Computed values

holmium oxyfluoride (HoOF) (R-3m) | DFT-r2SCAN | cell volume (hexagonal axes, 18 atoms) 235.4 Å³
wurtzite ZnO (P63mc) | DFT (LDA) | unit cell volume (4 atoms) 46.07 Å³
In4HgAs4Se (R3m) | DFT-r2SCAN | unit-cell volume (hexagonal axes) 861.4 Å³ | number of formula units Z 3
NaAuTe (Cmcm) | rev-vdW-DF2 | cell volume V 353.2 Å³ | number of formula units Z 4
Ge3Si11 (Imm2) | DFT-r2SCAN | cell volume V 578.2 Å³ | number of atoms in the cell 28 | volume per atom 20.65 Å³
IrRuSc2 (P4/mmm) | PET-OMAD-S (machine-learned potential) | cell volume (4 atoms) 63.89 Å³ | volume per atom 15.97 Å³
AlWNbTi (I-4m2) | SevenNet-0 (machine-learned potential) | unit cell volume (8 atoms) 132.2 Å³
L12 triuranium silicide | MS-PBEl | unit cell volume 72.99 Å³ | number of formula units Z 1 | volume per atom 18.25 Å³